Simulation summary

According to r²SCAN+rVV10, Er7Au2Te2 (C2/m) has a mass density of 10.42 g/cm³, a signed distance to the hull of all other phases (positive above) of -11 meV/atom and a N(E_F) of 0.55 per eV per atom.
According to r²SCAN+rVV10, amorphous Sb33Ge30S37 (remark: a learned potential made the glass) has a ρ of 4.57 g/cm³.
According to r²SCAN+rVV10, amorphous In54Sn32Si14 oxide (remark: a learned potential made the glass) has a ρ of 6.138 g/cm³, a Young's modulus of elasticity of 104.759 GPa, a mean number of nearest neighbours around a cation of 5.518, an average nearest-neighbor bond length of 2.073 Å and an energy of formation from the elements of -1.950 eV/atom.
According to r2SCAN meta-GGA, tetragonal MgCdZn2S4 (I-4) has a mass density of 3.79 g/cm³, a signed distance to the hull of all other phases (positive above) of 17 meV/atom and a cohesive energy of 3.29 eV/atom.
According to r2SCAN meta-GGA, tetragonal YInCu2O2Se2 (P4mm) has a mass density of 6.627 g/cm³, a mean nearest-neighbour distance of 2.348 Å, a lattice parameter a of 3.859 Å, a cell length c of 8.761 Å and a ⟨d⟩ from the In site to its 4 NNs of 2.192 Å.
At the r²SCAN+rVV10 level, glassy silicon zirconium germanium aluminum oxide (Si0.56Zr0.22Ge0.13Al0.09O1.955) (remark: a learned potential made the glass) shows a ρ of 3.121 g/cm³, a Young's modulus of elasticity of 72.766 GPa, a mean number of nearest neighbours around a cation of 4.397, an average nearest-neighbor bond length of 1.776 Å and an energy of formation from the elements of -2.935 eV/atom.
According to r2SCAN meta-GGA, orthorhombic Li4GeSiO6 (Pmn2_1) has a mass density of 3.06 g/cm³, a signed distance to the hull of all other phases (positive above) of 6 meV/atom and a cohesive energy of 5.09 eV/atom.
According to a learned potential, glassy AsTe has a ρ of 5.332 g/cm³, a number density (ρ_N) of 31.710 atoms/nm³ and a mean number of nearest neighbours per atom of 2.639.
According to a learned potential, amorphous As34Se66 has a ρ of 4.241 g/cm³, a number density (ρ_N) of 32.918 atoms/nm³ and a mean number of nearest neighbours per atom of 2.343.
According to r2SCAN meta-GGA, tetragonal Mg2MnAl2 (I4/mmm) has a mass density of 3.01 g/cm³, a signed distance to the hull of all other phases (positive above) of 66 meV/atom, a cohesive energy of 2.86 eV/atom and a N(E_F) of 0.40 per eV per atom.
At the r²SCAN+rVV10 level, glassy (Y0.62Sc0.38)2O3 (remark: a learned potential made the glass) shows a ρ of 4.679 g/cm³, a Young's modulus of elasticity of 126.604 GPa, a mean number of nearest neighbours around a cation of 6.008, an average nearest-neighbor bond length of 2.223 Å and an energy of formation from the elements of -3.804 eV/atom.
According to r2SCAN meta-GGA, hexagonal Zr3Mo3Ge2Si (P-62m) has a mass density of 7.890 g/cm³, a mean nearest-neighbour distance of 2.654 Å, a lattice parameter a of 7.147 Å, a cell length c of 3.496 Å and a ⟨d⟩ from the Mo site to its 12 NNs of 2.912 Å.